compound & space group & theory & result \\
\hline
Ge3C & C2/m & SevenNet-0 (machine-learned potential) & cell volume V 278.1 Å³; number of atoms in the cell 16 \\
Y3Cu2Zn2P5 & R3m & r²SCAN & unit cell volume (hexagonal axes, 36 atoms) 667.8 Å³ \\
Ti2Zr2C3 & C2/m & r²SCAN & cell volume V (Z = 2) 187.9 Å³ \\
CsO2 (caesium superoxide) & C2/m & r²SCAN & unit-cell volume (Z = 2) 141.1 Å³ \\
La2MgS4 & Fd-3m & PET-OMat-S (machine-learned potential) & unit cell volume 1584 Å³; number of formula units Z 8 \\
MoTaS4 & P-6m2 & r2SCAN+D3(BJ)-ATM & volume of the unit cell (6 atoms) 113.4 Å³; volume per atom 18.91 Å³ \\
ordered Ga0.5Al0.5Se & I4/mcm & r²SCAN & cell volume (16 atoms) 381.8 Å³; volume per atom 23.86 Å³ \\
MnSb2O4 & P42/mbc & r²SCAN & unit cell volume (Z = 4) 457.0 Å³ \\
RuMnSb & P4/nmm & r²SCAN & conventional cell volume 110.5 Å³; number of atoms in the cell 6 \\
ordered Hf0.2Zr0.8S2 & R-3m & PBE & cell volume (hexagonal axes, 45 atoms) 917.6 Å³; volume per atom 20.39 Å³ \\
WNb5HfN7 & I4mm & PBEsol & volume of the conventional unit cell (28 atoms) 295.9 Å³ \\
Y4V3SiO16 & P-4m2 & r2SCAN+U & cell volume 315.6 Å³; number of atoms in the cell 24; volume per atom 13.15 Å³ \\
Sc2Ge2Se5 & P-3m1 & rev-vdW-DF2 & cell volume 210.6 Å³; number of formula units Z 1; volume per atom 23.40 Å³ \\
ordered Cd0.2Hg0.2Zn0.6S & R3m & PET-OMAD-S (machine-learned potential) & volume of the conventional unit cell (hexagonal axes, 30 atoms) 642.5 Å³ \\
Au6InGe2 & C2/m & r²SCAN & cell volume (Z = 2) 356.0 Å³ \\
baryte (barium sulphate) & - & PBE0 & volume of the conventional unit cell 352.6 Å³; number of atoms in the cell 24; volume per atom 14.69 Å³ \\